First-principles data

r2SCAN+rVV10 gives trigonal InTlGeCl₆ in No. 149 a shortest In–Cl bond length of 2.53 angstrom, a shortest Ge–Cl bond length of 2.67 angstrom and a shortest Tl–Cl bond length of 3.15 angstrom. r2SCAN meta-GGA gives tetragonal Cu₄Pd₅Mn in No. 123 a shortest Pd–Cu bond length of 2.57 angstrom and a shortest Mn–Pd bond length of 2.66 angstrom. r2SCAN+rVV10 gives C12H28Cl2CuN4O2 in P-1 a shortest N–H bond length of 1.02 angstrom, a shortest H–C bond length of 1.09 angstrom, a shortest C–O bond length of 1.43 angstrom, a shortest N–C bond length of 1.46 angstrom, a shortest N–Cu bond length of 1.97 angstrom and a shortest Cu–Cl bond length of 2.38 angstrom. r2SCAN meta-GGA predicts that tetragonal Pt₄MgSc₃ in No. 123 has a shortest Sc–Pt bond length of 2.81 angstrom and a shortest Mg–Pt bond length of 2.82 angstrom. r2SCAN meta-GGA predicts that orthorhombic Zn₂Rh₂Ba in No. 70 has a shortest Rh–Zn bond length of 2.45 angstrom and a shortest Ba–Rh bond length of 3.23 angstrom. r2SCAN meta-GGA predicts that orthorhombic AuMg₅ in No. 65 has a shortest Mg–Au bond length of 2.89 angstrom and a Mg–Mg nearest-neighbor distance of 2.98 angstrom. r2SCAN meta-GGA gives monoclinic BaCu₂As₂O₈ in No. 14 a shortest As–O bond length of 1.69 angstrom, a shortest Cu–O bond length of 1.94 angstrom and a shortest Ba–O bond length of 2.75 angstrom. r2SCAN+rVV10 predicts that hexagonal Nb₃In₂Se₄S₂ in No. 187 has a shortest Nb–S bond length of 2.51 angstrom, a shortest Nb–Se bond length of 2.59 angstrom and a shortest In–S bond length of 3.07 angstrom. r2SCAN meta-GGA gives monoclinic CrAc₂O₆ in No. 15 a shortest Cr–O bond length of 1.64 angstrom and a shortest Ac–O bond length of 2.47 angstrom. r2SCAN meta-GGA gives V2MnB2 in P4/mbm a B–B nearest-neighbor distance of 1.80 angstrom, a shortest V–B bond length of 2.22 angstrom and a shortest Mn–B bond length of 2.23 angstrom. r2SCAN meta-GGA gives monoclinic GaCs₃Ge₂O₇ in No. 15 a shortest Ge–O bond length of 1.71 angstrom, a shortest Ga–O bond length of 1.84 angstrom and a shortest Cs–O bond length of 2.93 angstrom. r2SCAN meta-GGA predicts that cubic PtCo₄Ti in No. 216 has a Co–Co nearest-neighbor distance of 2.35 angstrom, a shortest Co–Pt bond length of 2.76 angstrom and a shortest Ti–Co bond length of 2.76 angstrom.